Simulation summary

r2SCAN+SOC predicts that La$_{6}$As$_{3}$P (Cm) has a conventional cell volume of 672.9 Å³ and a number of formula units Z of 2.
PBE predicts that B2 WMo has a volume of the conventional unit cell of 31.91 Å³ and a number of atoms in the cell of 2.
SevenNet-l3i5 (machine-learned potential) predicts that In$_{2}$SiO (I$\bar{4}$2d) has a volume of the conventional unit cell (16 atoms) of 365.0 Å³.
PBEsol gives Rb$_{2}$InCuCl$_{6}$ (Fm$\bar{3}$m) a unit cell volume of 1001 Å³ and a number of atoms in the cell of 40.